Cu2HgSiTe3S (Cm), holes by r²SCAN + SOC (remark: The undoped crystal's own electrons and holes change the coefficient by 10 μV/K or more up to 10¹⁸ per cm³ at 300 K, up to 10¹⁹ at 600 K and up to 10²⁰ at 900 K, and the second set's often at heavier doping and lower temperature too. Those values, of which some even have their sign reversed, hang on the gap, and on giving electrons and holes the same relaxation time. r2SCAN usually makes a gap too narrow. HSE06 gives these bands a gap of 0.70 eV) => Seebeck coefficient S at T = 900 K and doping concentration 1e+18 cm⁻³ -63 μV/K, Seebeck coefficient S at T = 900 K and doping concentration 1e+19 cm⁻³ 44 μV/K, Seebeck coefficient S at T = 900 K and doping concentration 1e+20 cm⁻³ 229 μV/K, Seebeck coefficient S at T = 900 K and doping concentration 1e+21 cm⁻³ 125 μV/K
Ca3Mg2Al7 intermetallic (R-3m) by r2SCAN meta-GGA => mean Bader charge on calcium atoms 1.29 e, mean Bader charge on magnesium atoms 1.37 e, mean Bader charge on aluminum atoms -0.95 e
TiV2Mn3 (P4/mmm) by r2SCAN meta-GGA => E_form -0.20 eV atom⁻¹
Cu2AuAl intermetallic (P4/mmm) by r2SCAN meta-GGA => plasma energy ħω_p 8.82 eV, vF,rms 12.0 ×10⁵ m/s, resistivity–mean free path product (ρλ) 7.65 ×10⁻¹⁶ Ω m², lowest free-carrier plasma energy 8.58 eV, ħω_p (max) 8.94 eV, ρ0λ along the best axis 7.52 ×10⁻¹⁶ Ω m²
YScZr2N4 (R-3m) by r2SCAN meta-GGA => theoretical band gap 0.00 eV
SrNbO3 (R-3c) by PBEsol+DMFT => largest lasting magnetic moment of any d shell in the paramagnetic regime 0.168 Bohr magnetons, maximum short-time (τ = 0) d-shell moment 1.495 Bohr magnetons, effective mass enhancement 1.224
gallium tin niobium oxide GaSnNbO6 (I-4) by r2SCAN meta-GGA => crystal density 6.17 g cm⁻³, energy relative to competing phases 43 meV atom⁻¹, atomisation energy per atom 5.58 eV atom⁻¹
C14H20O4 (P-1) by r²SCAN+rVV10 => B/G 2.20, longitudinal elastic wave velocity (vl) 4.27 km/s, transverse sound velocity 2.27 km/s, mean sound velocity vm 2.54 km/s, Debye characteristic temperature 388 K, minimum lattice thermal conductivity κ_min 1.3 W/m-K
HfFe2Ge (Fm-3m), neutral Ge vacancy, 32-atom cell by PBEsol+DMFT => largest lasting magnetic moment of any d shell in the paramagnetic regime 1.299 Bohr magnetons, maximum short-time (τ = 0) d-shell moment 2.171 Bohr magnetons
Nb2P4O15 (P21), (001) surface, ending in O over O, O, O and Nb, from the bulk band edges by HSE06 hybrid DFT => surface EA 4.35 eV
Fe5Co2 (I4/mmm) by r2SCAN meta-GGA => mean Bader charge on iron atoms 0.05 e, mean Bader charge on cobalt atoms -0.13 e
Nb2V3W2 (C2/m) by r2SCAN meta-GGA => absorption cross section per unit volume of a small sphere in water from 400 to 700 nm 12 μm²/μm³, absorption cross section per unit volume of a small sphere in water from 700 to 1350 nm 4.1 μm²/μm³
calcium tin telluride CaSn2Te3 (P-3m1) by r²SCAN+rVV10 => net magnetization 0.00 μB per atom
Pu2C3-type Y2C3, at 8 gigapascals by DFT (PBEsol) => atomic volume 12.8 Å³ per atom
La2Ru3CoZn4 intermetallic (P-4m2) by PET-OMat-S (machine-learned potential) => lowest optical-branch frequency at the BZ center (negative for an imaginary mode) -77.66 cm-1
BaSiO3 (C2/c), at T = 300 K by r2SCAN meta-GGA => median mean free path of heat-carrying phonons 47 nm, median speed of heat-carrying phonons 2.5 km/s, thermal-conductivity-weighted median phonon lifetime 17 ps
lithium uranium neptunium sulfide Li4U3NpS8 (R-3m) by r2SCAN meta-GGA => mean Li Bader volume 4.0 Å3, mean U Bader volume 20.7 Å3, mean Np Bader volume 20.7 Å3, mean S Bader volume 30.2 Å3
NbO2Cl (Pnma) by r²SCAN+rVV10 => average electron effective mass 0.90 m₀
alpha-NaAlO2 (R-3m) by r2SCAN meta-GGA => incompressibility 150 GPa
HHgOF (P2_12_12_1), zinc at the mercury position (Zn_Hg), on 1 of 8 sublattice sites by r²SCAN+D3(BJ) => energy of substitution -2.56 eV
Sr6MgAl intermetallic (I4/mmm) by r2SCAN meta-GGA => mean Bader charge on strontium atoms 0.63 e, mean Bader charge on magnesium atoms -1.51 e, mean Bader charge on aluminum atoms -2.28 e
1T-SnSe2 (P-3m1), +2.25% shear strain between [11-20] and [0001] by rVV10 (remark: doubtful: it relaxed to a cell whose proportions differ from the given one's by over 8%) => lowest optical-branch frequency at the BZ center (negative for an imaginary mode) 115.9 cm-1
lithium neptunium arsenide Li3NpAs2 (P-3m1) by r2SCAN meta-GGA => E_form -1.05 eV atom⁻¹
NbCoCu4 intermetallic (F-43m) by r2SCAN meta-GGA => near-Fermi-level density of states (DOS, window half-width ≈ 0.2 eV) 0.365 states/eV per atom
magnesium mercury telluride MgHg3Te4 (P-43m), (110) surface, top layer Hg2Te2, then MgHgTe2, from the bulk band edges by HSE06 hybrid DFT => surface EA 4.81 eV
magnesium tantalum nitride MgTa2N4 (Cmcm) by r²SCAN shifted to the HSE06 gap => theoretical absorption onset relative to the band gap 0.86 eV, optical absorption edge at 10 μm⁻¹ (direct transitions only) 2.41 eV, α_dir(589 nm) 0.58 per μm, ideal PCE at 0.5 μm absorber thickness (direct transitions only) 10.8 %
Ge3Te2Se (P-3m1) by r2SCAN meta-GGA => net magnetization 0.00 μB per atom
Ti2SnO6 (P-31m), interstitial O by r²SCAN with HSE06 band edges (remark: further charges may be stable) => (0/2+) transition level above the valence band 1.31 eV, (0/2+) transition level below the conduction band 2.16 eV, (2-/0) transition level above the valence band 2.69 eV, (2-/0) transition level below the conduction band 0.78 eV
Ca4Te3 (R-3m) by HSE06 hybrid DFT => theoretical band gap 0.00 eV
YFeAl5 intermetallic (P4/mmm) by r2SCAN meta-GGA => Re(ε) at 633 nm 1.6, ε″(633 nm) 22
amorphous In0.58Sn0.26W0.16O1.87 by r²SCAN+rVV10 (remark: a learned potential made the glass; this method failed its lab check; its conductivities tend to be low) => κ at 300 K in the Allen-Feldman model 0.706 W/m-K, thermal diffusivity α at 300 K 0.296 mm²/s
Ti6NSe2 (C2/m) by r2SCAN meta-GGA => modulus of rigidity (G) 76.5 GPa, Young's modulus (Y) 197 GPa, Poisson ratio 0.29, crystal density 5.80 g cm⁻³, bulk modulus −V(∂P/∂V) 151 GPa, universal anisotropy factor AU 0.66